DFT results

Calculations on tetragonal Ti2CuIn (space group P4/mmm) with r2SCAN yield a states at the Fermi level of 0.60 per eV per atom.
Calculations on cubic Zr4Fe7Si6 (space group Im-3m) with r2SCAN yield a states at the Fermi level of 0.42 per eV per atom.